We ran PBEsol on Au (gold) (+2% biaxial strain in the (001) plane) (remark: doubtful) and found that its strain energy is 0.758 meV/atom. When NiPtS$_{2}$ (nickel platinum sulfide) [Pmmm] is calculated with r²SCAN, the crystal density is 7.71 g/cm³, the decomposition energy (negative if stable) is 25 meV/atom and the E$_{coh}$ per atom is 4.55 eV atom⁻¹.